First-principles data

Task: estimate the r²SCAN result for Ni15PdGe4 [P4/mmm].
Answer: magnetic moment per formula unit 4.23 μB

Q: What does r2SCAN+rVV10 give for NbCrPt14 [P-1] (remark: another spin order may be lower)?
A: The magnetic moment per formula unit is 2.42 μB.

Q: What does r²SCAN give for MnFeCo4AlSi [P4/mmm]?
A: The magnetic moment per formula unit is 10.0 μB.

Q: What does r²SCAN give for MgZr4N [C2/c] (remark: the magnetic order is undecided)?
A: The magnetic moment per formula unit is 0.79 μB.